Calculated properties

Q: What does r²SCAN give for monoclinic BaSF in #12?
A: The unit cell volume (Z = 4) is 272.7 Å³.

Q: What does PBE0 give for Rb2ZrF6 in P-3m1?
A: The unit cell volume is 162.8 Å³ and the number of atoms in the cell is 9.